DFT results

We ran r2SCAN shifted to the HSE06 gap + spin-orbit coupling on BaBiZnF7 (P21/c) and found that its long-wavelength limit of the optical refractive index n∞ is 1.66, its clamped-ion dielectric permittivity ε(∞) is 2.75, its index of refraction n for 589 nm light is 1.68, its long-wavelength Δn is 0.027, its 589 nm birefringence is 0.028 and its Abbe number is 44.
We ran r2SCAN+rVV10 shifted to the HSE06 gap on C7H8MnO7 (P3221) and found that its long-wavelength limit of the optical refractive index n∞ is 1.65, its clamped-ion dielectric permittivity ε(∞) is 2.73, its index of refraction n for 589 nm light is 1.70, its long-wavelength Δn is 0.055, its 589 nm birefringence is 0.046 and its Abbe number is 19.